Crystal & Space group & Case & Method & Result \\
\hline
Yb4Rh7As6 & Im-3m & - & DFT (r2SCAN) & energy above hull 0.0 meV/atom; cohesive energy 4.73 eV/atom; states at Fermi level 1.45 per eV per atom; unenhanced Sommerfeld coefficient 58.0 mJ/(mol K²); density 10.73 g/cm³; formation energy with spin-orbit coupling -1.021 eV/atom \\
tetragonal Hf$_{2}$Co$_{2}$Ir$_{2}$InGa & P$\bar{4}$m2 & - & DFT (r2SCAN) & energy above hull 0.0 meV/atom; cohesive energy 5.84 eV/atom; states at Fermi level 0.28 per eV per atom; unenhanced Sommerfeld coefficient 5.36 mJ/(mol K²); density 13.92 g/cm³; formation energy with spin-orbit coupling -0.627 eV/atom \\
cubic CsK$_{4}$Hg$_{3}$F$_{12}$ (cesium potassium mercury fluoride) & Im$\bar{3}$ & - & DFT (r2SCAN) & energy above hull 75 meV/atom; cohesive energy 3.00 eV/atom; states at Fermi level 0.75 per eV per atom; unenhanced Sommerfeld coefficient 35.4 mJ/(mol K²); density 4.68 g/cm³; formation energy with spin-orbit coupling -2.200 eV/atom \\
tetragonal Co$_{4}$Zn intermetallic & I4/m & (101) surface, 8.9 Å film & PBEsol+DMFT & electronic heat capacity coefficient γ 98.25 mJ/(mol K²) \\